r²SCAN with spin–orbit coupling predicts that FeGa2Nb6 (P-62m) has an orbital magnetic moment of iron with spins along the a axis of 0.022 μB.
HSE06 gives CuNdO3 (R-3c) (remark: 4f levels left out) a theoretical lowest direct bandgap of 2.37 eV.